At the RPBE level, orthorhombic YF3 (Pnma) shows a formation energy of -3.98 eV per atom. Measurements on it find a formation enthalpy of -1718.8 kJ/mol (298 K).

According to r²SCAN, Cr₂Co₃Ir₃ (Pm) has a formation energy of -0.09 eV per atom.

According to BEEF-vdW, Y₂PdZnO₆ (R3̄) has a formation energy of -2.19 eV per atom.

At the r²SCAN level, ScTiN₂ (P4/mmm) shows a formation energy of -2.03 eV per atom.